First-principles data

In2Pd2Ba (P4/nmm) / r2SCAN / unit cell volume (10 atoms): 247.5 Å³ / volume per atom: 24.75 Å³
Cs2AgAsBr6 (Fm-3m) / PET-OMat-S (machine-learned potential) / unit cell volume: 1369 Å³ / number of formula units Z: 4 / volume per atom: 34.22 Å³
PbHgI4 (C2/m) / rev-vdW-DF2 / unit cell volume: 475.1 Å³ / number of formula units Z: 2 / volume per atom: 39.59 Å³
hafnium silicate (I-4m2) / PBEsol / volume of the conventional unit cell: 134.6 Å³ / number of atoms in the cell: 12
Ag7NaB24O40 (P1) / r²SCANh / cell volume V: 662.4 Å³ / number of formula units Z: 1
SrMg2Br6 (P-62m) / PBEsol / cell volume V (Z = 1): 233.1 Å³ / volume per atom: 25.90 Å³
SnGeSb2Se2Te3 (Cm) / PBEsol / volume of the conventional unit cell (18 atoms): 527.8 Å³
C11b molybdenum digermanide / PBEsol / volume of the conventional unit cell (6 atoms): 89.12 Å³
BaSrZrTiO6 (Pmm2) / PET-OMAD-S+D3(BJ) (machine-learned potential) / unit cell volume: 129.8 Å³ / number of atoms in the cell: 10
HfPbSi2CGe3 (Cm) / r²SCAN+SOC / volume of the unit cell (16 atoms): 333.5 Å³
molybdenum(V) sulfide (Cmcm) / r²SCAN+rVV10 / cell volume V: 1166 Å³ / number of formula units Z: 8
CuPt8 (I4/mmm) / r²SCAN+D3(BJ)-ATM+SOC / unit-cell volume: 267.1 Å³ / number of atoms in the cell: 18 / volume per atom: 14.84 Å³
Sr2NiNbO6 (I4/m) / r2SCAN / volume of the conventional unit cell (Z = 2): 239.6 Å³
SiGe (P6_3/mmc) / GFN1-xTB (tight binding) / volume of the conventional unit cell: 74.36 Å³ / number of formula units Z: 2 / volume per atom: 18.59 Å³
PtBa2Si (R3m) / PBEsol / unit-cell volume (hexagonal axes, 12 atoms): 426.2 Å³ / volume per atom: 35.51 Å³
zinc diselenite (Pbcn) / MACE-MPA-0 (machine-learned potential) / conventional cell volume: 455.9 Å³ / number of atoms in the cell: 32 / volume per atom: 14.25 Å³
Bi2Sc3Te (P-3m1) / HSE06 / unit cell volume: 157.8 Å³ / number of formula units Z: 1
G-phase Ni16Zr6Ge7 / r2SCAN / cell volume V (Z = 4): 1549 Å³
DyRuSiB (P212121) / r2SCAN / unit cell volume (Z = 4): 235.5 Å³ / volume per atom: 14.72 Å³
CdZn4S2Se3 (R3m) / HSE06 / conventional cell volume (hexagonal axes): 688.5 Å³ / number of atoms in the cell: 30
InCu2Y2 (Immm) / r²SCAN+D3(BJ) / volume of the conventional unit cell: 207.1 Å³ / number of atoms in the cell: 10 / volume per atom: 20.71 Å³
beta1-Mg3Nd / r2SCAN / unit-cell volume: 404.5 Å³ / number of atoms in the cell: 16 / volume per atom: 25.28 Å³
Sr5CaO6 (C2/m) / rigid-ion Morse (force field) / unit cell volume: 394.0 Å³ / number of atoms in the cell: 24
Hf4AsN4Br2 (R3m) / r²SCAN+D4 / conventional cell volume (hexagonal axes, 33 atoms): 558.7 Å³